Calculated properties

Within PBEsol, Ta₃Be₂ (space group P4/mbm, No. 127) is found to have a volume of the unit cell of 138.3 Å³ and a number of atoms in the cell of 10. Within r²SCAN, Nb₂Co₄Zn₃ (space group C2/m, No. 12) is found to have a volume of the unit cell of 237.2 Å³, a number of formula units Z of 2 and a volume per atom of 13.18 Å³. NaCl-type TlBr was studied in PET-OMAD-S (machine-learned potential), where its volume of the unit cell (Z = 4) equals 281.9 Å³ and its volume per atom equals 35.23 Å³. Within PBEsol, In₂AlN₃ (space group P3m1, No. 156) is found to have a volume of the unit cell (Z = 2) of 165.4 Å³. ZnScIrPt (space group F4̄3m, No. 216) was studied in LDA, where its volume of the unit cell equals 233.4 Å³ and its number of atoms in the cell equals 16. Within r²SCAN, ordered Cs₂Se₀.₅Te₀.₅ (space group R3̄m, No. 166) is found to have a volume of the unit cell (hexagonal axes, 18 atoms) of 992.0 Å³ and a volume per atom of 55.11 Å³. Within r²SCAN, BaCu₂Ge₂ (space group I4/mmm, No. 139) is found to have a volume of the unit cell of 200.8 Å³, a number of formula units Z of 2 and a volume per atom of 20.08 Å³. Within r²SCAN+U+rVV10, Cs₃MnCl₅ (space group I4/mcm, No. 140) is found to have a volume of the unit cell (Z = 4) of 1217 Å³. Within r²SCAN+rVV10, SbAsSe₃ (space group P2₁/c, No. 14) is found to have a volume of the unit cell (20 atoms) of 550.4 Å³. RhCo3 (space group Cmmm) was studied in MACE-MPA-0 (machine-learned potential), where its volume of the unit cell equals 96.06 Å³ and its number of atoms in the cell equals 8. Within HSE06, Sc3Cu2Al (space group P4/mmm) is found to have a volume of the unit cell of 108.5 Å³ and a number of atoms in the cell of 6. diamond-cubic Ge was studied in GFN1-xTB (tight binding), where its volume of the unit cell equals 195.0 Å³, its number of atoms in the cell equals 8 and its volume per atom equals 24.38 Å³. CuNiRh₄S₈ (space group F4̄3m, No. 216) was studied in PBE, where its volume of the unit cell equals 940.5 Å³, its number of formula units Z equals 4 and its volume per atom equals 16.79 Å³. LaYMgSiO6 (space group P21) was studied in HSE06, where its volume of the unit cell equals 214.2 Å³, its number of atoms in the cell equals 20 and its volume per atom equals 10.71 Å³. Ti8Cd (space group I4/mmm) was studied in r²SCAN, where its volume of the unit cell equals 318.2 Å³, its number of atoms in the cell equals 18 and its volume per atom equals 17.68 Å³. Within vdW-DF3-opt1, ScPS₄ (space group P1̄, No. 2) is found to have a volume of the unit cell (12 atoms) of 255.9 Å³ and a volume per atom of 21.32 Å³. Nb2Ru5Si (space group Pbam) was studied in r²SCAN, where its volume of the unit cell equals 228.2 Å³, its number of atoms in the cell equals 16 and its volume per atom equals 14.26 Å³. Within r²SCAN+rVV10, C₁₄H₈N₄S₂ (space group P2₁/c, No. 14) is found to have a volume of the unit cell (56 atoms) of 590.2 Å³ and a volume per atom of 10.54 Å³. Within PET-OMat-S (machine-learned potential), HfWB2 (space group Amm2) is found to have a volume of the unit cell (8 atoms) of 92.11 Å³. Ta3CN2 (space group Cm) was studied in r²SCAN, where its volume of the unit cell (Z = 2) equals 131.7 Å³. Within PET-OMATPES (a learned potential that was trained on r²SCAN), at its own relaxed structure and not DFT's, C15 YFe₂ is found to have a volume of the unit cell of 397.2 Å³ and a number of atoms in the cell of 24. Within PBEsol, NaBiZr₂O₆ (space group P4/mmm, No. 123) is found to have a volume of the unit cell (Z = 1) of 137.6 Å³. ScS₂ (space group Immm, No. 71) was studied in r²SCAN, where its volume of the unit cell equals 232.9 Å³, its number of atoms in the cell equals 12 and its volume per atom equals 19.41 Å³. Within PET-OMat-S (machine-learned potential), Ga₃AlAs₂P₂ (space group Pmm2, No. 25) is found to have a volume of the unit cell of 178.0 Å³, a number of atoms in the cell of 8 and a volume per atom of 22.25 Å³. MgBr₂ (space group P3̄m1, No. 164) was studied in RPBE, where its volume of the unit cell equals 106.1 Å³ and its number of formula units Z equals 1. Within PBE0, CaPbO3 (space group Pnma) is found to have a volume of the unit cell of 270.4 Å³ and a number of formula units Z of 4. Within HSE06, NiLi7 (space group Fm-3m) is found to have a volume of the unit cell (Z = 4) of 521.5 Å³. Within HSE06, LuLi₂GaS₄ (space group I4̄, No. 82) is found to have a volume of the unit cell of 358.0 Å³ and a number of atoms in the cell of 16. FeNbO₄ (space group C2/m, No. 12) was studied in r²SCAN+rVV10, where its volume of the unit cell equals 303.6 Å³ and its number of atoms in the cell equals 24. Within PBEsol, FeB-type TiSi (space group Pnma, No. 62) is found to have a volume of the unit cell of 116.0 Å³ and a number of formula units Z of 4. Within r²SCAN, V6Ga2C (space group Immm) is found to have a volume of the unit cell of 229.1 Å³ and a number of atoms in the cell of 18. LaInTe₂ (space group I4₁md, No. 109) was studied in HSE06, where its volume of the unit cell equals 499.0 Å³ and its number of atoms in the cell equals 16.